Computed values

We ran DFT-r2SCAN on the (01-1) surface of K2Cu3(SeO3)4 (space group P-1) (ending in O over Se) and found that its moment within spheres of topmost atoms (Cu) is 0.63 μB.
We ran DFT-r2SCAN on BiCa2GdO6 (space group R3) and found that its sizes of spin moments (with spin-orbit coupling, Gd) is 6.80 μB and its net spin moment (with spin-orbit coupling) is 6.97 μB per formula unit.
We ran DFT-r2SCAN on Ag2InSr2 (space group C2/m) and found that its interband ε2 (3 eV) is 4.6 and its interband ε2 (5 eV) is 3.5.
We ran DFT-r2SCAN on LuMo5 (space group P4/mmm) (ε = +1% along [100], all other strain components zero) and found that its density of states within about 0.2 eV of the Fermi level is 0.735 states/eV per atom, its energy relative to the unstrained cell is 1.836 meV/atom and its uniaxial stress, positive in tension is 3.492 GPa.
We ran r2SCAN+rVV10 on SnTe (space group R-3m) and found that its bulk modulus is 25 GPa. In the lab, SnTe (rock-salt, Fm-3m) shows a bulk modulus of 42 GPa.
We ran DFT-HSE06 on Ag3BiO4 (space group Aem2) (remark: doubtful: it includes the strain energy of another functional's geometry) and found that its energy relative to the I-42m order is -23.28 meV/atom.
We ran r2SCAN+U on Ag7CuF12 (space group P-1) and found that its site moments (Cu) is 0.77 μB.
When P63/mmc Ta4AlC3(0001) covered by Fm-3m Pt(111) is calculated with r2SCAN+rVV10, the work of separation is 5.96 J/m², the shortest distance across is 2.52 Å and the contact potential is 0.927 eV.
We ran HSE06 + spin-orbit coupling on electrons in the conduction band of CaMg2O12S3 (space group P63/m) and found that its highest power factor over relaxation time (300 K) is 3.2 ×10¹⁰ W/(m K² s), its highest power factor over relaxation time (600 K) is 8.7 ×10¹⁰ W/(m K² s) and its highest power factor over relaxation time (900 K) is 14 ×10¹⁰ W/(m K² s).
When Ni5Al (space group P-62m) is calculated with DFT-r2SCAN, the density of states within about 0.4 eV of the Fermi level is 1.068 states/eV per atom, the spin polarisation near the Fermi level is -55.87 % and the largest spin moment on one atom is 0.555 μB.
When CeLiO2 (space group P21/c) is calculated with DFT-HSE06, the theoretical least direct gap is 2.91 eV.
We ran r2SCAN+rVV10 on Cs6OS6Si2 (space group P21/c) and found that its electrons per atom (filled shells, S 3p) is 5.0 and its band centre from the valence band top (filled shells, S 3p) is -1.11 eV.